Calculated properties

r2SCAN+rVV10 run on orthorhombic TaI₂Cl₂ [Immm] finished: energy relative to the most stable decomposition products = -21 meV per atom
r2SCAN+U run on FeScAs2O8 [P2/m] finished: energy relative to the most stable decomposition products = 102 meV per atom
r2SCAN run on orthorhombic lithium copper manganese sulfide LiCuMnS₂ [Fdd2] finished: energy relative to the most stable decomposition products = 27 meV per atom
r2SCAN+rVV10 run on tetragonal RbTi₂HTe₂ [P4/mmm] finished: energy relative to the most stable decomposition products = -24 meV per atom, total DOS at the Fermi energy = 0.47 per eV per atom
r2SCAN+D4 run on monoclinic C₃H₃N₃Cl₄ [C2] finished: energy relative to the most stable decomposition products = 317 meV per atom
r2SCAN run on orthorhombic cesium sodium lanthanum arsenide Cs₂NaLaAs₂ [Ibam] finished: energy relative to the most stable decomposition products = 1 meV per atom
r2SCAN run on monoclinic NaOH·H₂O [Cc] finished: energy relative to the most stable decomposition products = 11 meV per atom
r2SCAN run on NaTaO3 [R3c] finished: energy relative to the most stable decomposition products = -53 meV per atom
PBE run on orthorhombic titanium tantalum cobalt silicide Ti₂TaCo₂Si₃ [Cmcm] finished: energy relative to the most stable decomposition products = 24 meV per atom
r2SCAN+rVV10 run on orthorhombic cesium zinc arsenide CsZnAs [Cmce] finished: energy relative to the most stable decomposition products = 6 meV per atom
r2SCAN+U run on rhombohedral manganese tungsten fluoride MnWF₆ [R3̄] finished: energy relative to the most stable decomposition products = -59 meV per atom
r2SCAN run on trigonal lithium zinc niobium oxide LiZnNb₃O₉ [P3c1] finished: energy relative to the most stable decomposition products = 44 meV per atom
PBE run on Ti9O [C2/m] finished: energy relative to the most stable decomposition products = 26 meV per atom
r2SCAN+rVV10 run on trigonal bismuth gold iodide BiAu₃I₆ [P312] finished: energy relative to the most stable decomposition products = 37 meV per atom
r2SCAN run on tetragonal intermetallic SrPd₂Pb₂ [I4/mmm] finished: energy relative to the most stable decomposition products = 40 meV per atom, total DOS at the Fermi energy = 0.55 per eV per atom
r2SCAN run on tetragonal magnesium rhodium hydride MgRhH [I4/mmm] finished: energy relative to the most stable decomposition products = -43 meV per atom, total DOS at the Fermi energy = 0.21 per eV per atom
r2SCAN run on tetragonal iron thallium arsenide FeTlAs [P4/mmm] finished: energy relative to the most stable decomposition products = 42 meV per atom, total DOS at the Fermi energy = 0.36 per eV per atom
r2SCAN run on tetragonal iron ruthenium oxide FeRuO₄ [I4₁md] finished: energy relative to the most stable decomposition products = -10 meV per atom
r2SCAN run on Zr(SO4)2 [P-3m1] finished: energy relative to the most stable decomposition products = 8 meV per atom
r2SCAN+D4 run on (SOCl2)(PO2Cl3) [P1] finished: energy relative to the most stable decomposition products = 152 meV per atom
r2SCAN run on monoclinic lithium copper fluoride Li₂Cu₂F₇ [Cc] finished: energy relative to the most stable decomposition products = 57 meV per atom
r2SCAN run on trigonal BaSi₂B₂O₈ [P3̄] finished: energy relative to the most stable decomposition products = 11 meV per atom
r2SCAN run on orthorhombic cesium lutetium fluoride CsLuF₄ [Cmcm] finished: energy relative to the most stable decomposition products = 18 meV per atom
r2SCAN run on Li2TlBi3F16 [P-4] finished: energy relative to the most stable decomposition products = 39 meV per atom